Crystal & Space group & Method & Formation energy [eV per atom] \\
\hline
Pd3AuS4 & No. 84 & r2SCAN & -0.36 \\
Li3TlBi2 & No. 164 & r2SCAN & -0.36 \\